| compound | symmetry | theory | result |
|---|---|---|---|
| tetragonal NiAuTe | #129 | DFT (PBEsol) | basal-plane ρλ 12.72 10⁻¹⁶ Ω m²; product of resistivity and electron mean free path along the c direction 13.68 10⁻¹⁶ Ω m²; polycrystalline Poisson's ratio ν (Hill average) 0.407; isotropic aggregate VP 3.483 km/s; polycrystalline shear wave velocity 1.380 km/s; Debye temperature from elastic constants 177.7 K |
| trigonal Pt2Rh | #164 | DFT (PBEsol) | basal-plane ρλ 3.520 10⁻¹⁶ Ω m²; product of resistivity and electron mean free path along the c direction 3.768 10⁻¹⁶ Ω m² |
| tetragonal PdCuGa2 | #123 | r2SCAN meta-GGA | basal-plane ρλ 10.57 10⁻¹⁶ Ω m²; product of resistivity and electron mean free path along the c direction 10.55 10⁻¹⁶ Ω m² |
| ZrHf2Ru3 | P4/mmm | DFT (PBEsol) | basal-plane ρλ 18.55 10⁻¹⁶ Ω m²; product of resistivity and electron mean free path along the c direction 20.35 10⁻¹⁶ Ω m²; polycrystalline Poisson's ratio ν (Hill average) 0.300; isotropic aggregate VP 5.183 km/s; polycrystalline shear wave velocity 2.773 km/s; Debye temperature from elastic constants 361.1 K |